Simulation summary

stannite-type silver zinc tin sulfide; HSE06; volume of the conventional unit cell 370.9 Å³; number of formula units Z 2